DFT results

r2SCAN meta-GGA predicts that CaCu$_3$Ga$_4$ in P4/mmm has an elastic constant (C11) of 134 GPa, an elastic constant (C12) of 35.5 GPa, an elastic constant (C13) of 73.6 GPa, an elastic constant (C33) of 119 GPa, an elastic constant (C44) of 39.1 GPa and an elastic constant (C66) of 29.2 GPa.